Computed values

Formula; Symmetry; Functional; Result
AlCaO4Y; #107; MACE-MPA-0 (machine-learned potential); "unit-cell volume (14 atoms) 160.9 Å³; volume per atom 11.49 Å³"
MnPd4Al5; P4/mmm; r²SCAN; "unit-cell volume 142.0 Å³; number of formula units Z 1"
Ge6Si5Sn; #115; GGA-PBEsol; "unit-cell volume 269.9 Å³; number of atoms in the cell 12"
CdGeHfO6Zn; #146; PET-OMat-S (machine-learned potential); unit-cell volume (hexagonal axes, 30 atoms) 341.6 Å³
GaO7ScSi2; #5; SevenNet-l3i5 (machine-learned potential); "unit-cell volume 245.8 Å³; number of formula units Z 2"
AsCaLi; #129; GGA-PBEsol; "unit-cell volume 164.5 Å³; number of formula units Z 2"
Mg2Hg6SeSTe6; R3m; GGA-PBEsol; "unit-cell volume (hexagonal axes) 1541 Å³; number of formula units Z 3; volume per atom 32.11 Å³"
SrNb2O6; P-31m; GGA-PBEsol; "unit-cell volume 128.0 Å³; number of formula units Z 1"
CoNiSi2Zr2; #166; GGA-PBEsol; "unit-cell volume (hexagonal axes, 18 atoms) 294.8 Å³; volume per atom 16.38 Å³"
Pt3Sc2Sn3; #193; GGA-PBE; unit-cell volume (16 atoms) 334.1 Å³
Cd3BeSeTe3; R3m; r2SCAN+D3(BJ); "unit-cell volume (hexagonal axes, Z = 3) 715.7 Å³; volume per atom 29.82 Å³"
Ba2PdSn; #11; r²SCAN; "unit-cell volume 578.4 Å³; number of formula units Z 4; volume per atom 36.15 Å³"